DFT results

crystal; symmetry; theory; remark; result
Ba1 Ca1 H6 Rh2; Fm-3m; PBEsol; -; magnetic moment 0.00 μB/formula unit
γ-yttrium disilicate; -; r²SCAN; -; total magnetic moment per formula unit 0.00 μB
Ti3Os5Ge2; P4/mbm; r²SCAN; -; total magnetic moment 0.00 μB/formula unit
N4 Nb3 Y1; R-3m; r²SCAN; -; total spin moment 0.00 μB/formula unit
Ba4 C4 F2 Mg1 N8; P21/c; r²SCAN; -; magnetic moment 0.00 μB/formula unit
C1 La1 Li1; P4/mmm; r²SCAN+rVV10; -; magnetic moment 0.7 μB/formula unit
Ti2MnAu2CoAl2; P-4m2; N12; another spin order may be lower; magnetic moment 0.54 μB/formula unit
H1 O6 Ru3; Pmn21; r²SCAN; -; magnetic moment 0.00 μB per formula unit
C17H13ClCuN4O4; P-1; r²SCAN+rVV10; -; magnetic moment 1.00 μB per formula unit
bismuth oxyfluoride; F-43m; HSE06; -; total spin moment 0.00 μB/formula unit
MnNiP; Pnma; PBEsol; other calculations of this phase find no net moment; magnetic moment 2.16 μB per formula unit
H2 Mg1 Sc2; I4/mmm; r²SCAN; -; magnetic moment 0.00 μB per formula unit
Lu3AlO6; R3; r²SCAN; -; total magnetic moment per formula unit 0.00 μB
TiMn2 Laves phase; -; PBE; "doubtful; other calculations of this phase find no net moment"; magnetic moment per formula unit 0.8 μB
TbAg2Si2; I4/mmm; PBEsol+SOC; other calculations of this phase find no net moment; total magnetic moment per formula unit 5.79 μB
O12 Pb4 Pt1 Zr3; R3c; r²SCAN; -; total spin moment 0.00 μB/formula unit